Zn3Bi (space group Cmcm, orthorhombic) was studied in r²SCAN+rVV10, where its volume of the conventional unit cell equals 326.9 Å³ and its number of formula units Z equals 4. NbTiSi4 (space group C2/m, monoclinic) was studied in LDA, where its volume of the conventional unit cell (Z = 4) equals 337.5 Å³. Re6OsCN2 (space group P-6m2, hexagonal) was studied in r2SCAN, where its volume of the conventional unit cell equals 117.1 Å³ and its number of formula units Z equals 1. VN (space group P6_3/mmc, hexagonal) was studied in LDA, where its volume of the conventional unit cell equals 32.99 Å³ and its number of atoms in the cell equals 4. Within PBEsol, La2CuPS5 (space group Ima2, orthorhombic) is found to have a volume of the conventional unit cell of 711.9 Å³ and a number of formula units Z of 4. Within GFN1-xTB (tight binding), ordered Si0.5Sn0.5 (space group Pm-3m, cubic) is found to have a volume of the conventional unit cell of 34.41 Å³ and a number of atoms in the cell of 2. CaAl2S4 (space group R-3m, rhombohedral) was studied in LDA, where its volume of the conventional unit cell (hexagonal axes) equals 446.6 Å³ and its number of formula units Z equals 3. Within r2SCAN, SrCO3 (space group Ama2) is found to have a volume of the conventional unit cell (20 atoms) of 280.5 Å³. Cs2WO2S2 (space group C2/c, monoclinic) was studied in r2SCAN, where its volume of the conventional unit cell equals 820.6 Å³ and its number of formula units Z equals 4. Within PBEsol, CsSi (space group Cmcm) is found to have a volume of the conventional unit cell of 290.6 Å³, a number of atoms in the cell of 8 and a volume per atom of 36.33 Å³. C8H9NO (space group P-1, triclinic) was studied in r²SCAN+D3(BJ), where its volume of the conventional unit cell equals 335.4 Å³ and its number of formula units Z equals 2. RbTlCo2Br6 (space group C2/c) was studied in r²SCAN+U+rVV10, where its volume of the conventional unit cell (40 atoms) equals 1310 Å³.